Calculated properties

Calculations on CsSr₂I₅ (space group I4/mcm, No. 140) with HSE06 hybrid DFT yield a cell volume V of 1414 Å³ and a number of formula units Z of 4.